Calculated properties

Q: What does PBEsol+DMFT give for Sc4RhCu2Sn (space group R-3m)?
A: The maximum PM-phase persistent d-shell moment is 0.023 μB, the maximum short-time (τ = 0) d-shell moment is 1.190 μB and the quasiparticle mass enhancement 1/Z is 1.006.

Task: estimate the PBEsol+DMFT result for Mo2ZnO4 (space group Fd-3m) (+0.75% uniaxial strain along [110]).
Answer: maximum PM-phase persistent d-shell moment 0.460 μB, maximum short-time (τ = 0) d-shell moment 1.794 μB and quasiparticle mass enhancement 1/Z 1.519

Q: What does PBEsol+DMFT give for CsCl-type cobalt monosilicide (space group Pm-3m)?
A: The maximum PM-phase persistent d-shell moment is 0.263 μB, the maximum short-time (τ = 0) d-shell moment is 1.314 μB and the quasiparticle mass enhancement 1/Z is 1.445.

Task: estimate the PBEsol+DMFT result for BaIr2Ni (space group R3m).
Answer: maximum PM-phase persistent d-shell moment 0.172 μB, maximum short-time (τ = 0) d-shell moment 1.028 μB and quasiparticle mass enhancement 1/Z 1.196

Q: What does PBEsol+DMFT give for IrMn (space group P4/mmm) (+0.5% biaxial strain in the (001) plane)?
A: The maximum PM-phase persistent d-shell moment is 1.937 μB, the maximum short-time (τ = 0) d-shell moment is 2.708 μB and the quasiparticle mass enhancement 1/Z is 3.920.

Q: What does PBEsol+DMFT give for Nb substituting for Co in C15 TaCo2 (space group Fd-3m) (1 in 16)?
A: The maximum PM-phase persistent d-shell moment is 0.293 μB and the maximum short-time (τ = 0) d-shell moment is 1.726 μB.

Task: estimate the PBEsol+DMFT result for TiSnS2Se2 (space group C2).
Answer: maximum PM-phase persistent d-shell moment 0.000 μB and maximum short-time (τ = 0) d-shell moment 1.476 μB

Task: estimate the PBEsol+DMFT result for MgV2O5 (space group Cmcm) (at 12 GPa).
Answer: maximum PM-phase persistent d-shell moment 1.003 μB and maximum short-time (τ = 0) d-shell moment 1.590 μB

Q: What does PBEsol+DMFT give for NiTeO (space group P4/nmm)?
A: The maximum PM-phase persistent d-shell moment is 1.764 μB and the maximum short-time (τ = 0) d-shell moment is 1.850 μB.

Q: What does PBEsol+DMFT give for CoCu8 (space group I4/mmm)?
A: The maximum PM-phase persistent d-shell moment is 1.261 μB, the maximum short-time (τ = 0) d-shell moment is 1.682 μB and the quasiparticle mass enhancement 1/Z is 3.182.

Q: What does PBEsol+DMFT give for Sc2TiS4 (space group Cmmm) (on the lattice of Sc2HfS4)?
A: The maximum PM-phase persistent d-shell moment is 0.706 μB, the maximum short-time (τ = 0) d-shell moment is 1.617 μB and the quasiparticle mass enhancement 1/Z is 1.612.

Task: estimate the PBEsol+DMFT result for ScCo2C (space group P6_222).
Answer: maximum PM-phase persistent d-shell moment 0.205 μB, maximum short-time (τ = 0) d-shell moment 1.425 μB and quasiparticle mass enhancement 1/Z 1.396

Task: estimate the PBEsol+DMFT result for MgLaNi2Ga2 (space group P-3m1) (+2.4% biaxial strain in the (0001) plane, other dimensions held).
Answer: maximum PM-phase persistent d-shell moment 0.065 μB, maximum short-time (τ = 0) d-shell moment 0.975 μB and quasiparticle mass enhancement 1/Z 1.167

Q: What does PBEsol+DMFT give for CrHg3 (space group I4/mmm) (remark: not the ground state)?
A: The maximum PM-phase persistent d-shell moment is 4.411 μB and the maximum short-time (τ = 0) d-shell moment is 4.477 μB.

Task: estimate the PBEsol+DMFT result for Ni3ZnSi2 (space group P6/mmm).
Answer: maximum PM-phase persistent d-shell moment 0.040 μB, maximum short-time (τ = 0) d-shell moment 0.947 μB and quasiparticle mass enhancement 1/Z 1.179

Task: estimate the PBEsol+DMFT result for VSe2 (space group R3m) (at 0.5 GPa).
Answer: maximum PM-phase persistent d-shell moment 0.580 μB, maximum short-time (τ = 0) d-shell moment 1.871 μB and quasiparticle mass enhancement 1/Z 1.593